DFT results

DFT-r2SCAN run on Al3H4F5 in C2/c finished: self-trapped hole (STH) binding energy = 0.56 eV, hole polaron level above the VBM = 3.04 eV
DFT-r2SCAN run on HgBeF4 in P21/c, monoclinic finished: self-trapped hole (STH) binding energy = 1.31 eV, hole polaron level above the VBM = 3.69 eV
DFT-r2SCAN run on schafarzikite-type zinc antimonite finished: self-trapped hole (STH) binding energy = 0.32 eV